Computed values

At the OFR2 level, MnRh2SO8 (space group P2/m, no. 10) (remark: another spin order may be lower) shows a net magnetic moment of 2.97 μB per formula unit.